Calculated properties

Al_{P} in Ca3Al2P4 (space group C2/c, No. 15) (Wyckoff position 8f (0.11, 0.33, 0.48)) was studied in r²SCAN with HSE06 band edges (remark: further charges may be stable), where its unpaired electron number in the q = +4 state equals 0.00, its unpaired electron number in the q = +3 state equals 1, its unpaired electron number in the q = +1 state equals 1, its unpaired electron number in the q = 0 state equals 2, its unpaired electron number in the q = -1 state equals 1 and its unpaired electron number in the q = -2 state equals 0.00.
Within r²SCAN, Tutton salt K2Mg(SeO4)2·6H2O is found to have a r2SCAN band gap without spin-orbit coupling of 4.95 eV.
Within r²SCAN, Zr5Co2Bi2 (space group Cmce) is found to have a DOS at the Fermi level of 0.72 per eV per atom.
LaHgSbS (space group R-3m, No. 166) (-3.6% biaxial strain in (0001), no Poisson relaxation) was studied in vdW-DF-cx (remark: doubtful: the gap is so narrow that the bands may be crossed or inverted), where its computed lowest direct band-gap energy E_dir equals 0.059 eV.
Within r²SCAN+rVV10 and r²SCAN, 4H-SnS2 is found to have a highest electromechanical coupling k² in the thickness-shear mode of 0.2 %, a maximum effective transverse piezoelectric coefficient e31,f of 0.05 C/m² and a maximum energy harvesting figure of merit of 0 GPa.
the MnAu(211) surface (space group P4/mmm, No. 123) was studied in r²SCAN, where its workfunction equals 4.18 eV.
Within r²SCAN, a neutral N vacancy in ThNH (space group R-3m) (N-rich) is found to have a defect formation enthalpy ΔHf of 4.27 eV.
Within r²SCAN+U, MgCo2SbO6 (space group R3, No. 146) (evaluated at temperature T = 300 K) is found to have a frequency at 50% cumulative lattice thermal conductivity of 75 cm⁻¹ and a frequency at 90% cumulative lattice thermal conductivity of 150 cm⁻¹.